Q: What does HISS give for TiIrBi (F-43m, cubic) (at 2 GPa)?
A: The lowest optical phonon at the zone centre (negative if imaginary) is 177.9 cm⁻¹.

Task: estimate the DFT-r2SCAN result for Li2MgIn (Fm-3m, cubic).
Answer: states at the Fermi level per eV per atom of its element (In 5s) 0.045 and states at the Fermi level per eV per atom of its element (In 5p) 0.80